crystal; symmetry; method; remark; result
CrB-type NdGa; -; GGA-PBE; 4f moments left out; total spin moment per formula unit 0.00 μB
tetragonal Dy2CuO4; I4/mmm, tetragonal; r²SCAN; other calculations of this phase find no net moment; net magnetic moment 10.12 μB per formula unit
cubic PdBi3; Im-3, cubic; r²SCAN; -; total spin moment per formula unit 0.00 μB
CaCu3Ge4O12; Im-3; optB86b-vdW+U+SOC; -; total magnetic moment per formula unit 2.99 μB
MgMnIn4Se3S5; Cm; r²SCAN; another spin order may be lower; total spin moment 5.00 μB/formula unit
GdOCl; P4/nmm; TASK; other calculations of this phase find no net moment; total magnetic moment per formula unit 7.00 μB
HfSiAs; I4/mmm; r²SCAN; -; magnetic moment 0.00 μB/formula unit
monoclinic MnIrCl6; C2, monoclinic; r²SCAN+U+rVV10; -; total magnetic moment 4.0 μB per formula unit
tetragonal Mn2Co4BeSi; P4/mmm, tetragonal; GGA-PBE; -; total magnetic moment per formula unit 8.03 μB
Nb2RuB2; P4/mnc; r²SCAN; -; net moment per formula unit 0.00 μB
tetragonal europium iron arsenide (EuFe2As2); I4/mmm, tetragonal; GGA-PBEsol; other calculations of this phase find no net moment; magnetic moment 6.85 μB per formula unit
orthorhombic CaFe2O(AsO4)2; Pnma, orthorhombic; r²SCAN+U; -; total magnetic moment 0.00 μB/formula unit
monoclinic WO2; P21/c; rVV10; -; total spin moment 0.00 μB per formula unit
trigonal Cs3As2Br3F6; P321, trigonal; r²SCAN+rVV10; -; total magnetic moment per formula unit 0.00 μB
Sc3Ru2Fe; Cmmm; GGA-PBEsol; another spin order may be lower; magnetic moment per formula unit 1.60 μB
Na2MnO3; Fddd; r²SCAN+U; -; magnetic moment 0.00 μB per formula unit
trigonal Ba2ZrN2; P-3m1, trigonal; r²SCAN+rVV10; -; total magnetic moment 0.00 μB per formula unit
Sr2Ga3; Cmcm; r²SCAN; -; magnetic moment 0.00 μB per formula unit
tetragonal Fe5Co6Pt2Cu; P4mm, tetragonal; optB88-vdW; another spin order may be lower; magnetic moment 24.18 μB/formula unit
monoclinic Mn2AlSb; P21, monoclinic; GGA-PBE; another spin order may be lower; total spin moment 4.19 μB per formula unit
hexagonal AuMoS2; P-6m2, hexagonal; GGA-PBE; -; total spin moment per formula unit 0.00 μB
gamma-nickel orthosilicate; -; GGA-PBE; -; total magnetic moment 0.00 μB per formula unit
orthorhombic V3GeS8; Immm, orthorhombic; r²SCAN+SOC; another spin order may be lower; magnetic moment per formula unit 3.03 μB
C15 TaCo2; Fd-3m; vdW-DF-cx; -; total magnetic moment 0.01 μB per formula unit